formula & space group & theory & result \\
\hline
Mg₁₄NbSb & P-6m2 & r2SCAN meta-GGA & energy above hull 106 meV/atom; cohesive energy 2.04 eV/atom; states at Fermi level 0.50 per eV per atom; unenhanced Sommerfeld coefficient 18.7 mJ/(mol K²); density 2.63 g/cm³; formation energy with spin-orbit coupling 0.022 eV/atom \\
GeNbTi₂ & P4/mmm & r2SCAN meta-GGA & energy above hull 60 meV/atom; cohesive energy 5.36 eV/atom; states at Fermi level 0.62 per eV per atom; unenhanced Sommerfeld coefficient 5.80 mJ/(mol K²); density 6.74 g/cm³ \\
CoCuGaO₄ & Imma & r²SCAN+U & isochoric heat capacity (50 K) 11.9 J/(mol K); isochoric heat capacity (100 K) 44.8 J/(mol K); isochoric heat capacity (200 K) 102.9 J/(mol K); isochoric heat capacity (298 K) 133.0 J/(mol K); isochoric heat capacity (600 K) 162.4 J/(mol K); isochoric heat capacity (1000 K) 170.1 J/(mol K) \\
Mg3AgAu6 & P21/m & r2SCAN meta-GGA & energy above hull 8 meV/atom; cohesive energy 3.28 eV/atom; states at Fermi level 0.26 per eV per atom; unenhanced Sommerfeld coefficient 6.1 mJ/(mol K²); density 13.01 g/cm³; formation energy with spin-orbit coupling -0.428 eV/atom \\
HfZnZr₂ & P4/mmm & r2SCAN meta-GGA & energy above hull 34 meV/atom; cohesive energy 4.94 eV/atom; states at Fermi level 1.04 per eV per atom; unenhanced Sommerfeld coefficient 9.80 mJ/(mol K²); density 8.51 g/cm³; formation energy with spin-orbit coupling -0.143 eV/atom \\
AgGa₂Mg₄ & Cmmm & r2SCAN meta-GGA & energy above hull 63 meV/atom; cohesive energy 2.31 eV/atom; states at Fermi level 0.30 per eV per atom; unenhanced Sommerfeld coefficient 5.04 mJ/(mol K²); density 4.09 g/cm³ \\
Cu2HgSnSe2S2 & C2 & r2SCAN meta-GGA & isochoric heat capacity (50 K) 77.6 J/(mol K); isochoric heat capacity (100 K) 133.6 J/(mol K); isochoric heat capacity (200 K) 176.0 J/(mol K); isochoric heat capacity (298 K) 188.0 J/(mol K); isochoric heat capacity (600 K) 196.8 J/(mol K); isochoric heat capacity (1000 K) 198.4 J/(mol K) \\
Bi₁₂O₂₀Tl & I23 & r²SCAN, harmonic, at constant volume & harmonic heat capacity at 298 K by r2SCAN 713 J/(mol K) \\
AuPuRh₂ & P4/mmm & r2SCAN meta-GGA & energy above hull 0.0 meV/atom; cohesive energy 4.92 eV/atom; states at Fermi level 0.83 per eV per atom; unenhanced Sommerfeld coefficient 7.88 mJ/(mol K²); density 15.51 g/cm³; formation energy with spin-orbit coupling -0.582 eV/atom \\
IrSi₃Y₂ & P6₃/mmc & r2SCAN meta-GGA & energy above hull 0.0 meV/atom; cohesive energy 5.90 eV/atom; states at Fermi level 0.24 per eV per atom; unenhanced Sommerfeld coefficient 3.48 mJ/(mol K²); density 6.58 g/cm³; formation energy with spin-orbit coupling -1.000 eV/atom \\
O₃PdSr & Cmcm & r2SCAN meta-GGA & isochoric heat capacity (50 K) 12.5 J/(mol K); isochoric heat capacity (100 K) 37.5 J/(mol K); isochoric heat capacity (200 K) 77.0 J/(mol K); isochoric heat capacity (298 K) 97.5 J/(mol K); isochoric heat capacity (600 K) 116.5 J/(mol K); isochoric heat capacity (1000 K) 121.5 J/(mol K) \\
AgAuPd₁₄ & Amm2 & r2SCAN meta-GGA & energy above hull 23 meV/atom; cohesive energy 3.98 eV/atom; states at Fermi level 1.13 per eV per atom; unenhanced Sommerfeld coefficient 42.7 mJ/(mol K²); density 12.2 g/cm³; formation energy with spin-orbit coupling -0.005 eV/atom \\